DFT results

At the r2SCAN meta-GGA level, rhombohedral Co₉HfLa₂ (R3̄m) shows a n(Co 3d) per atom summed over filled states of 7.8 and a centroid of the occupied Co 3d PDOS (EF = 0) of -2.44 eV.

According to r2SCAN meta-GGA, HfPt2Ga2 (Pmmn) has a n(Hf 5d) per atom summed over filled states of 2.9, a centroid of the occupied Hf 5d PDOS (EF = 0) of -3.35 eV, a n(Pt 5d) per atom summed over filled states of 8.9, a centroid of the occupied Pt 5d PDOS (EF = 0) of -4.12 eV, a n(Ga 4s) per atom summed over filled states of 1.1 and a centroid of the occupied Ga 4s PDOS (EF = 0) of -6.96 eV.

At the r2SCAN meta-GGA level, hexagonal SnRhLa (P6̄2m) shows a n(Sn 5s) per atom summed over filled states of 1.3, a centroid of the occupied Sn 5s PDOS (EF = 0) of -7.50 eV, a n(Sn 5p) per atom summed over filled states of 2.7 and a centroid of the occupied Sn 5p PDOS (EF = 0) of -2.59 eV.

At the r2SCAN meta-GGA level, L21 TiMn₂Si shows a n(Mn 3d) per atom summed over filled states of 6.0, a centroid of the occupied Mn 3d PDOS (EF = 0) of -2.09 eV, a n(Ti 3d) per atom summed over filled states of 3.1, a centroid of the occupied Ti 3d PDOS (EF = 0) of -2.29 eV, a n(Si 3p) per atom summed over filled states of 3.1 and a centroid of the occupied Si 3p PDOS (EF = 0) of -4.35 eV.

According to r2SCAN meta-GGA, hexagonal ZnYGe (P6̄m2) has a n(Ge 4p) per atom summed over filled states of 3.6 and a centroid of the occupied Ge 4p PDOS (EF = 0) of -2.89 eV.

According to r2SCAN meta-GGA, C36 Laves phase Fe₂Sc has a n(Sc 3d) per atom summed over filled states of 2.0, a centroid of the occupied Sc 3d PDOS (EF = 0) of -1.42 eV, a n(Fe 3d) per atom summed over filled states of 6.8 and a centroid of the occupied Fe 3d PDOS (EF = 0) of -1.99 eV.

At the r2SCAN meta-GGA level, tetragonal ordered Ta₀.₅Nb₀.₅W₂Mo (P4̄m2) shows a n(Ta 5d) per atom summed over filled states of 4.0, a centroid of the occupied Ta 5d PDOS (EF = 0) of -2.49 eV, a n(Nb 4d) per atom summed over filled states of 4.2, a centroid of the occupied Nb 4d PDOS (EF = 0) of -2.47 eV, a n(W 5d) per atom summed over filled states of 4.9 and a centroid of the occupied W 5d PDOS (EF = 0) of -2.59 eV.

At the r2SCAN meta-GGA level, La3Pt2B2N3 (I4/mmm) shows a n(La 5d) per atom summed over filled states of 1.6, a centroid of the occupied La 5d PDOS (EF = 0) of -3.09 eV, a n(La 4f) per atom summed over filled states of 0.2, a centroid of the occupied La 4f PDOS (EF = 0) of -2.63 eV, a n(Pt 5d) per atom summed over filled states of 8.7 and a centroid of the occupied Pt 5d PDOS (EF = 0) of -4.50 eV.